BaCuZn2 (space group Cmcm) by DFT (r2SCAN) → E_hull 0.0 meV atom⁻¹, energy of cohesion 2.41 eV per atom, electronic density of states at the Fermi level N(EF) 0.42 per eV per atom, Sommerfeld constant without mass enhancement 3.96 mJ/(mol K²), theoretical density 6.07 g/cm^3